Ca₂Ni₂Si in Immm; DFT-r2SCAN; calculated band gap: 0.0 eV
Zn2Ge3O8 in P4332, (210) surface, ending in O over half a plane of Zn and Ge2O3; DFT-r2SCAN; surface energy: 1.2 J/m^2
Gd₃Si₅ on O-terminated diamond (001); DFT-r2SCAN; interface energy: -3.34 J/m^2
Ti₂Ir₉Zn in P4/mmm; DFT-r2SCAN; volume: 14 A^3/atom
InAl2P2As in I-4m2, -1.5% biaxial strain in the (110) plane; DFT-PBEsol; calculated band gap: 1.3 eV
EuPd₃S₄ in Pm-3n, 151Eu Mössbauer spectrum; DFT-r2SCAN; europium isomer shift referenced to EuF₃: -6.9 mm/s; quadrupole coupling eQV_zz at the Eu site: 0.00 mm/s
Cs₂AgNbS₄ in P-1, lead on the silver site (Pb_{Ag}), 1/4 substitution; DFT-r2SCAN; calculated widest band gap in the vicinity of the Fermi level: 1.438 eV; calculated energy separation between the highest filled and lowest empty states: 0.829 eV
K₂MoO₄ (dipotassium molybdate) in C2/m, electrons; HSE06 with spin–orbit coupling; maximum power factor per unit relaxation time (PF/τ) at room temperature: 7.3 ×10¹⁰ W/(m K² s); maximum power factor per unit relaxation time (PF/τ) at 600 K: 11 ×10¹⁰ W/(m K² s); maximum power factor per unit relaxation time (PF/τ) at 900 K: 11 ×10¹⁰ W/(m K² s)
LaIr3Pd2 in P6/mmm; DFT-r2SCAN; small-sphere absorption in water over the 400–700 nm range: 14 μm²/μm³; small-sphere absorption in water over the 700–1350 nm range: 3.3 μm²/μm³
Mg₂AsN₃ in Cmc2₁, arsenic-on-nitrogen antisite (As_{N}), 8b site (0.15, 0.19, 0.41), in equilibrium with the compound's decomposition products; r2SCAN with HSE06 band edges (remark: further charges may be stable); formation energy at the VBM for charge state +3: 1.14 eV; formation energy at the VBM for charge state +2: 1.24 eV; formation energy at the VBM for charge state +1: 1.71 eV; formation energy at the VBM for charge state 0: 2.84 eV; formation energy at the VBM for charge state -1: 7.21 eV; formation energy at the VBM for charge state -2: 10.40 eV
tetragonal HfO₂ (001) covered by GeAsSe (001); r2SCAN+rVV10; interfacial work of separation: 0.46 J/m^2; shortest film–substrate distance: 3.04 Å; interfacial dipole energy: -0.89 eV
beta-Gd₂B₄O₉; DFT-r2SCAN; √⟨u_a²⟩ of O at 298 K: 0.068 Å; rms displacement of O along the b axis at 298 K: 0.071 Å; rms thermal displacement of O atoms parallel to c at 298 K: 0.070 Å